According to r2SCAN, VMo<sub>3</sub>Rh<sub>6</sub> (P2<sub>1</sub>/m) has a V 3d electron count per atom (filled states) of 3.8, a centre of gravity of the occupied V 3d states with respect to the Fermi energy of -1.92 eV, a Mo 4d electron count per atom (filled states) of 5.1, a centre of gravity of the occupied Mo 4d states with respect to the Fermi energy of -2.79 eV, a Rh 4d electron count per atom (filled states) of 8.2 and a centre of gravity of the occupied Rh 4d states with respect to the Fermi energy of -3.20 eV.

According to r2SCAN, Ca2Ni6P3 (P-62m) has a Ni 3d electron count per atom (filled states) of 8.9, a centre of gravity of the occupied Ni 3d states with respect to the Fermi energy of -1.97 eV, a P 3p electron count per atom (filled states) of 4.1 and a centre of gravity of the occupied P 3p states with respect to the Fermi energy of -4.46 eV.

At the r2SCAN level, LaZnIn<sub>3</sub> (I4mm) shows an In 5s electron count per atom (filled states) of 1.1, a centre of gravity of the occupied In 5s states with respect to the Fermi energy of -6.07 eV, an In 5p electron count per atom (filled states) of 2.3 and a centre of gravity of the occupied In 5p states with respect to the Fermi energy of -3.30 eV.

At the r2SCAN level, Ag<sub>2</sub>Al<sub>2</sub>SnS<sub>6</sub> (C2/m) shows a S 3p electron count per atom (filled states) of 4.7 and a S 3p-band center vs. VBM (occupied states) of -2.37 eV.